We ran r²SCAN on F7 Hf1 Mg1 Rb1 (Cmcm) and found that its calculated energy band gap is 7.63 eV. When Cl2 I3 Nb1 (Imm2) is calculated with HSE, the calculated energy band gap is 2.06 eV. We ran HSE on Al1 In2 N3 (P-3m1) and found that its calculated energy band gap is 2.33 eV. When Co3 K1 Se6 (Cm) is calculated with r²SCAN, the calculated energy band gap is 0.00 eV. We ran DD-RSH-CAM with spin-orbit coupling on TlBi3O4I2 (Amm2) and found that its calculated energy band gap is 2.28 eV. When Ag2 Ba1 Ge1 S4 (I-42m) is calculated with HSE, the calculated energy band gap is 1.65 eV. Experimentally, it has a band gap of 2.02 eV (tetragonal). We ran r2SCAN+U+rVV10 on Rb2NiMnCl6 (P4/mmm) and found that its calculated energy band gap is 2.55 eV. We ran r2SCAN+rVV10 on Na1 Sc2 Se4 V1 (P2/m) and found that its calculated energy band gap is 0.00 eV.